DFT results

RaV2O5 (Pmmn) / r2SCAN+U / m_h* (∥ a) 3.5 m0 / hole effective mass along [001] 40 m0
4H-SiC, silicon-hydrogen pair (Si(C)–H(i)) / HSE06 / binding energy E_b (isolated defects minus complex) for Fermi energy at the valence band edge 0.15 eV / binding energy E_b (isolated defects minus complex) for Fermi energy at mid-gap 0.45 eV / binding energy E_b (isolated defects minus complex) for Fermi energy at the conduction band edge 0.29 eV / binding energy E_b (isolated defects minus complex) for neutral pair from neutral constituents 0.67 eV
Hf2NbN3 (#71) / HSE06 / cell volume per atom 11.2 Å3/atom
Nb3Ge on O-terminated diamond(110) / r2SCAN with HSE06 band edges (remark: this method failed its lab check) / electron injection barrier 3.63 eV / hole injection barrier 1.66 eV
K3Mn2O8 (#166) / HSE06 / maximum absolute local magnetic moment on Mn (atomic-sphere integration) 0.51 μB
AgInS2 (#166), at 8 gigapascals / r2SCAN / calculated electronic band gap 0.27 eV; vs measured: AgInS2 (tetragonal chalcopyrite, I-42d) at ambient pressure: band gap 1.87 eV
Ac3MgIr (#62) / r2SCAN+rVV10 / elongation of the equilibrium morphology 1.01 / particle flatness (Wulff model) 1.01 / proportion of the equilibrium particle surface occupied by the dominant facet type 23 % / weighted surface energy γ̄ (Wulff shape) 0.82 J m-2 / energy of formation for a particle 5 nanometres in size -0.071 eV/atom / particle sphericity from the Wulff construction 0.95
Mg4Ag3Ga2 (C2/m) / r2SCAN / N(E_F) 0.26 per eV per atom
Rb2PbHg2Te4 (#12) / r2SCAN+rVV10 / b-axis electron effective mass 0.19 m0 / electron effective mass at 2° from the a axis 0.46 m0 / effective mass of electrons at an angle of 2° to the normal of the ab plane 2.0 m0
Cs4CdAs2 (#166) / HISS / cell volume per atom 48.5 Å3/atom
Nb3Sb2Te5 (#217), iodine atom occupying a tellurium lattice site, 12d site (0.25, 0.5, 0) / HSE06 / (+/0) CTL above the VBM 1.25 eV / (+/0) CTL below the CBM 0.00 eV
Co7Pd2S8 (R3m) / r2SCAN / K_0 83 GPa
Al0.3125Ga0.6875As0.6875P0.3125/In0.5Al0.5As0.25P0.75 on GaAs(001) / HSE06+SOC / conduction-band edge of In0.5Al0.5As0.25P0.75 above that of Al0.3125Ga0.6875As0.6875P0.3125 -0.0845 eV / valence-band edge of Al0.3125Ga0.6875As0.6875P0.3125 above that of In0.5Al0.5As0.25P0.75 0.323 eV / calculated energy gap of Al0.3125Ga0.6875As0.6875P0.3125 1.87 eV / calculated energy gap of In0.5Al0.5As0.25P0.75 2.11 eV
AlB2-type MnB2, (10-10) face, terminated by half a layer of Mn over B / r2SCAN / vacuum work function 4.45 eV; vs measured: MnB2 (P6/mmm): work function 4.14 eV (thermionic constant term, thermionic emission)
InGaZnO4 glass, gold interstitial / HSE06 (remark: this method missed its lab check; a learned potential made the glass; often inside a band) / 1σ site-to-site variation in the vertical trap level above E_V, charge state change +2 to +3 0.36 eV
orthorhombic YCoO3 / r2SCAN+U / electron band mass 1.40 m0